First-principles data

Ta7V6 in R-3m / r²SCAN / hull distance 38 meV/atom / E_coh per atom 6.50 eV/atom / total DOS at the Fermi energy 1.09 per eV per atom / bare Sommerfeld coefficient 33.3 mJ/(mol K²) / volumetric mass density 12.56 g/cm³ / ΔH_f (incl. SOC) -0.068 eV/atom
HgZn2O3 in #43 / r²SCAN / hull distance 82 meV/atom / E_coh per atom 3.13 eV/atom / total DOS at the Fermi energy 0.005 per eV per atom / bare Sommerfeld coefficient 0.072 mJ/(mol K²) / volumetric mass density 7.81 g/cm³ / ΔH_f (incl. SOC) -1.142 eV/atom
MoNi2Pt6 in #12 / r²SCAN / hull distance 40 meV/atom / E_coh per atom 5.62 eV/atom / total DOS at the Fermi energy 0.87 per eV per atom / bare Sommerfeld coefficient 18.45 mJ/(mol K²) / volumetric mass density 17.91 g/cm³ / ΔH_f (incl. SOC) -0.166 eV/atom
TaNbMoCr in F-43m / r²SCAN / hull distance 111 meV/atom / E_coh per atom 5.87 eV/atom / total DOS at the Fermi energy 0.76 per eV per atom / bare Sommerfeld coefficient 7.20 mJ/(mol K²) / volumetric mass density 11.02 g/cm³ / ΔH_f (incl. SOC) 0.007 eV/atom
CaLaAuGa in #216 / r²SCAN / hull distance 67 meV/atom / E_coh per atom 3.78 eV/atom / total DOS at the Fermi energy 0.69 per eV per atom / bare Sommerfeld coefficient 6.48 mJ/(mol K²) / volumetric mass density 7.24 g/cm³ / ΔH_f (incl. SOC) -0.717 eV/atom
TiPd4Au4 in #139 / r²SCAN / hull distance 0.0 meV/atom / E_coh per atom 4.22 eV/atom / total DOS at the Fermi energy 0.26 per eV per atom / bare Sommerfeld coefficient 5.40 mJ/(mol K²) / volumetric mass density 14.54 g/cm³ / ΔH_f (incl. SOC) -0.364 eV/atom
Ce6CO5 in C2/m / r²SCAN / hull distance 0.0 meV/atom / E_coh per atom 6.48 eV/atom / total DOS at the Fermi energy 0.88 per eV per atom / bare Sommerfeld coefficient 25.0 mJ/(mol K²) / volumetric mass density 7.96 g/cm³
Mn4GaC2 in #63 / r²SCAN / hull distance 51 meV/atom / E_coh per atom 4.51 eV/atom / total DOS at the Fermi energy 0.38 per eV per atom / bare Sommerfeld coefficient 6.30 mJ/(mol K²) / volumetric mass density 6.82 g/cm³
Ca3Ag4Zn2 in #12 / r²SCAN / hull distance 21 meV/atom / E_coh per atom 2.57 eV/atom / total DOS at the Fermi energy 0.48 per eV per atom / bare Sommerfeld coefficient 10.26 mJ/(mol K²) / volumetric mass density 5.55 g/cm³
Ba2Pt4Ge3Bi in #115 / r²SCAN / hull distance 70 meV/atom / E_coh per atom 4.81 eV/atom / total DOS at the Fermi energy 0.47 per eV per atom / bare Sommerfeld coefficient 11.2 mJ/(mol K²) / volumetric mass density 11.08 g/cm³ / ΔH_f (incl. SOC) -0.702 eV/atom
Ba2GeAsP in #11 / r²SCAN+rVV10 / hull distance 95 meV/atom / E_coh per atom 4.02 eV/atom / total DOS at the Fermi energy 0.31 per eV per atom / bare Sommerfeld coefficient 3.60 mJ/(mol K²) / volumetric mass density 4.92 g/cm³
Ni8IrS8 in Fm-3m / r²SCAN / hull distance 0.0 meV/atom / E_coh per atom 4.47 eV/atom / total DOS at the Fermi energy 0.67 per eV per atom / bare Sommerfeld coefficient 26.7 mJ/(mol K²) / volumetric mass density 6.15 g/cm³ / ΔH_f (incl. SOC) -0.468 eV/atom
HfTi2Al5 in #139 / r²SCAN / hull distance 15 meV/atom / E_coh per atom 4.68 eV/atom / total DOS at the Fermi energy 0.53 per eV per atom / bare Sommerfeld coefficient 9.92 mJ/(mol K²) / volumetric mass density 5.17 g/cm³ / ΔH_f (incl. SOC) -0.464 eV/atom
IrPd3Ge4 in Pm / r²SCAN / hull distance 0.0 meV/atom / E_coh per atom 4.78 eV/atom / total DOS at the Fermi energy 0.24 per eV per atom / bare Sommerfeld coefficient 4.48 mJ/(mol K²) / volumetric mass density 10.44 g/cm³ / ΔH_f (incl. SOC) -0.408 eV/atom
Ti3Mo2In in #123 / r²SCAN / hull distance 39 meV/atom / E_coh per atom 4.82 eV/atom / total DOS at the Fermi energy 0.82 per eV per atom / bare Sommerfeld coefficient 11.58 mJ/(mol K²) / volumetric mass density 7.36 g/cm³
ZrMn2Ga4 in #139 / r²SCAN / hull distance 55 meV/atom / E_coh per atom 3.71 eV/atom / total DOS at the Fermi energy 0.39 per eV per atom / bare Sommerfeld coefficient 6.37 mJ/(mol K²) / volumetric mass density 7.34 g/cm³
Sc2NiSn in P21/m / r²SCAN / hull distance 66 meV/atom / E_coh per atom 4.58 eV/atom / total DOS at the Fermi energy 0.35 per eV per atom / bare Sommerfeld coefficient 3.32 mJ/(mol K²) / volumetric mass density 5.67 g/cm³ / ΔH_f (incl. SOC) -0.592 eV/atom
Fe25Si9 in P-3 / r²SCAN / hull distance 53 meV/atom / E_coh per atom 4.83 eV/atom / total DOS at the Fermi energy 0.58 per eV per atom / bare Sommerfeld coefficient 46.9 mJ/(mol K²) / volumetric mass density 6.99 g/cm³
TaAl4 in I4/m / r²SCAN / hull distance 106 meV/atom / E_coh per atom 4.65 eV/atom / total DOS at the Fermi energy 0.54 per eV per atom / bare Sommerfeld coefficient 6.35 mJ/(mol K²) / volumetric mass density 6.00 g/cm³ / ΔH_f (incl. SOC) -0.188 eV/atom
Ba3Mn2WO9 in #164 / r²SCAN / hull distance 7 meV/atom / E_coh per atom 5.80 eV/atom / total DOS at the Fermi energy 0.03 per eV per atom / bare Sommerfeld coefficient 0.9 mJ/(mol K²) / volumetric mass density 7.19 g/cm³ / ΔH_f (incl. SOC) -2.725 eV/atom
Ta3B2P in #194 / r²SCAN / hull distance 80 meV/atom / E_coh per atom 7.46 eV/atom / total DOS at the Fermi energy 0.19 per eV per atom / bare Sommerfeld coefficient 2.70 mJ/(mol K²) / volumetric mass density 12.37 g/cm³ / ΔH_f (incl. SOC) -0.854 eV/atom
Rb5Ce2Cl12 in #12 / r²SCAN+U / hull distance 58 meV/atom / total DOS at the Fermi energy 0.58 per eV per atom / bare Sommerfeld coefficient 26.0 mJ/(mol K²) / volumetric mass density 2.99 g/cm³
LaSc3Fe in #221 / r²SCAN / hull distance 127 meV/atom / E_coh per atom 4.06 eV/atom / total DOS at the Fermi energy 0.97 per eV per atom / bare Sommerfeld coefficient 11.40 mJ/(mol K²) / volumetric mass density 4.42 g/cm³
TaPdCu in #187 / r²SCAN / hull distance 94 meV/atom / E_coh per atom 5.47 eV/atom / total DOS at the Fermi energy 0.69 per eV per atom / bare Sommerfeld coefficient 4.86 mJ/(mol K²) / volumetric mass density 13.27 g/cm³ / ΔH_f (incl. SOC) -0.151 eV/atom